When InRh3Y4 in P4/mmm is calculated with r²SCAN, the energy of formation is -0.7 eV per atom. We ran PET-OMat-S (machine-learned potential) on La4RuCu in Cmmm and found that its energy of formation is -0.1 eV per atom. We ran r²SCAN on Au5TiZn4 in Pmmm (remark: metallic, and in good metals electrons carry most of the heat) and found that its bulk over shear modulus is 5.18, its longitudinal sound speed is 3.58 km/s, its transverse sound speed is 1.40 km/s, its mean sound speed is 1.59 km/s, its Debye temperature is 188 K and its minimum lattice thermal conductivity is 0.56 W/(m K). When p-type conduction in O6Ti2Zr in Cm is calculated with HSE06 + SOC, the highest power factor over relaxation time (300 K) is 26 ×10¹⁰ W/(m K² s), the highest power factor over relaxation time (600 K) is 33 ×10¹⁰ W/(m K² s) and the highest power factor over relaxation time (900 K) is 35 ×10¹⁰ W/(m K² s).